{"compound": "CaAlAs", "space_group": "Cmcm", "method": "r2SCAN meta-GGA", "electrons per atom (filled shells, Al 3p)": 2.1, "electrons per atom (filled shells, As 4s)": 1.6, "band centre from the Fermi level (filled shells, As 4s) [eV]": -11.41, "electrons per atom (filled shells, As 4p)": 4.5, "band centre from the Fermi level (filled shells, As 4p) [eV]": -3.08}
{"compound": "amorphous LaAlO3", "system": "V on Al's site", "method": "HSE06 hybrid DFT", "remark": "this method missed its lab check; a learned potential made the glass; only 3 of 6 sites gave a value; often inside a band", "standard deviation over sites of the vertical level above valence band (charge 0 to -1) [eV]": 0.13}